First-principles data

Task: estimate the DFT (r2SCAN) result for InLi3F6 (space group P2_1/c, #14).
Answer: mh* (∥ b) 4.5 m_0, mh* (5° from c) 11 m_0 and mh at 5° to the (100) plane normal 22 m_0

Q: What does r²SCAN+U give for OsFeBa2O6 (space group R-3m, #166)?
A: The ab-plane hole mass is 2.9 m_0 and the hole effective mass along c is 2.0 m_0.

Q: What does r²SCAN+rVV10 give for Ag2TlLiBr6 (space group R3, #146)?
A: The ab-plane hole mass is 2.4 m_0 and the hole effective mass along c is 2.3 m_0.

Q: What does r²SCAN+rVV10 give for GaInCl4 (space group Pnma, #62)?
A: The effective hole mass parallel to a is 1.3 m_0, the mh* (∥ b) is 3.6 m_0 and the hole effective mass along c is 5.4 m_0.

Q: What does r²SCAN+rVV10 give for ZrNp3Cs3S8 (space group R-3m, #166)?
A: The ab-plane hole mass is 0.75 m_0 and the hole effective mass along c is 16 m_0.

Task: estimate the r²SCAN+U result for Cr3CoLi4O8 (space group P2/m, #10).
Answer: hole effective mass at 2 degrees from the crystallographic a direction 4.2 m_0, mh* (∥ b) 13 m_0 and hole effective mass at 2° from the c* axis 19 m_0

Q: What does DFT (r2SCAN) give for TaMgBiO5 (space group P2_1/c, #14)?
A: The mh* (10° from c) is 2.0 m_0, the mh* (∥ b) is 2.2 m_0 and the mh at 10° to the (100) plane normal is 14 m_0.

Q: What does r²SCAN+rVV10 give for C12H7CuF5N (space group P-1, #2)?
A: The mh* (∥ b) is 0.86 m_0.

Task: estimate the DFT (r2SCAN) result for RuZnLaBaO6 (space group I-4, #82).
Answer: ab-plane hole mass 5.7 m_0 and hole effective mass along c 3.1 m_0

Task: estimate the r²SCAN+rVV10 result for PdFrH (space group Cmcm, #63).
Answer: hole effective mass along c 0.60 m_0

Q: What does r²SCAN+rVV10 give for InScSe3 (space group Cmc2_1, #36)?
A: The mh* (∥ b) is 0.27 m_0, the hole effective mass along c is 1.9 m_0 and the effective hole mass parallel to a is 2.0 m_0.

Q: What does DFT (r2SCAN) give for K2Mg(CO3)2 (dipotassium magnesium dicarbonate) (space group R-3m, #166)?
A: The ab-plane hole mass is 1.4 m_0 and the hole effective mass along c is 28 m_0.

Q: What does DFT (r2SCAN) give for Mn3Sr8N9 (space group P2_1/c, #14)?
A: The mh* (∥ b) is 1.4 m_0 and the hole effective mass at 21° from [101] is 11 m_0.

Task: estimate the r²SCAN+rVV10 result for YBaCl5 (space group C2/c, #15).
Answer: hole effective mass at 13° from [10−1] 2.7 m_0, hole effective mass at 16° from [101] 12 m_0 and mh* (∥ b) 12 m_0

Q: What does r²SCAN+rVV10 give for Ca2SrBr6 (space group C2/m, #12)?
A: The hole effective mass at 20° from [10−1] is 0.64 m_0, the mh* (∥ b) is 2.1 m_0 and the hole effective mass at 21° from [101] is 2.4 m_0.

Task: estimate the DFT (r2SCAN) result for ZnGeAsP (space group Cc, #9).
Answer: hole effective mass at 2° from the c* axis 0.30 m_0, mh* (∥ b) 0.38 m_0 and hole effective mass at 2 degrees from the crystallographic a direction 0.40 m_0

Q: What does r²SCAN+U give for TaMnLaSrO6 (space group Pc, #7)?
A: The hole effective mass at 9° from [10−1] is 8.6 m_0, the hole effective mass at 26° from [101] is 12 m_0 and the mh* (∥ b) is 20 m_0.

Task: estimate the DFT (r2SCAN) result for MnCaOS (space group Pnma, #62).
Answer: effective hole mass parallel to a 1.5 m_0, mh* (∥ b) 8.4 m_0 and hole effective mass along c 20 m_0

Q: What does DFT (r2SCAN) give for Ru2BiO6 (space group P-31m, #162)?
A: The ab-plane hole mass is 9.4 m_0 and the hole effective mass along c is 18 m_0.

Task: estimate the r²SCAN+rVV10 result for BaAg2TiSe3S (space group P1).
Answer: hole effective mass at 16° from [011] 0.31 m_0, hole effective mass at 12° from [11−1] 0.52 m_0 and hole effective mass at 12° from [101] 0.78 m_0

Task: estimate the DFT (r2SCAN) result for CaSn(PO4)2 (space group C2/m).
Answer: mh* (∥ b) 1.6 m_0, hole effective mass at 16° from [10−1] 1.7 m_0 and hole effective mass at 10° from [101] 19 m_0

Task: estimate the r²SCAN+rVV10 result for (NH4)2C4O4 (space group P21/c).
Answer: mh* (∥ b) 4.2 m_0, mh* (6° from c) 6.8 m_0 and mh at 6° to the (100) plane normal 18 m_0

Q: What does r²SCAN+rVV10 give for Sc2IBr2 (space group C2/m, #12)?
A: The hole effective mass at 24° from [101] is 2.7 m_0, the mh* (∥ b) is 5.2 m_0 and the hole effective mass at 7° from [10−1] is 39 m_0.

Task: estimate the r²SCAN+U+rVV10 result for KLiFe2Cl8 (space group C2/m).
Answer: mh* (∥ b) 2.0 m_0 and hole effective mass at 2 degrees from the crystallographic a direction 7.5 m_0